{"formula": "rhombohedral PaEu3O6", "sg": "R-3", "xc": "r2SCAN", "energy above hull [meV/atom]": 0.0, "cohesive energy [eV/atom]": 6.54, "states at Fermi level [per eV per atom]": 1.15, "unenhanced Sommerfeld coefficient [mJ/(mol K²)]": 27.0, "density [g/cm³]": 7.64, "formation energy with spin-orbit coupling [eV/atom]": -3.565}